Simulation summary

DFT (PBE) predicts that GePb₂Sn (P3m1) has a cell volume V of 139.1 Å³, a number of atoms in the cell of 4 and a volume per atom of 34.78 Å³.

optB88-vdW predicts that SSe₃W₂ (P-3m1) has a cell volume V (12 atoms) of 246.6 Å³ and a volume per atom of 20.55 Å³.

r2SCAN meta-GGA gives Sr2Ti6O11N2 (C2/m) a cell volume V (Z = 2) of 517.9 Å³ and a volume per atom of 12.33 Å³.

r2SCAN meta-GGA gives HfPd₅Sc₄ (P4/mmm) a cell volume V of 180.0 Å³ and a number of atoms in the cell of 10.

r2SCAN meta-GGA predicts that NNbO₂Sr (P4/mmm) has a cell volume V (5 atoms) of 66.15 Å³.

rigid-ion Morse (force field) gives Mg5Zn2O7 (C2/m) a cell volume V of 262.9 Å³ and a number of atoms in the cell of 28.

r2SCAN+rVV10 gives BrF₅Rb₂Si (Pnma) a cell volume V of 673.2 Å³, a number of formula units Z of 4 and a volume per atom of 18.70 Å³.

MACE-MPA-0 (machine-learned potential) predicts that Ge₄Si₆W₅ (Cm) has a cell volume V (30 atoms) of 426.1 Å³.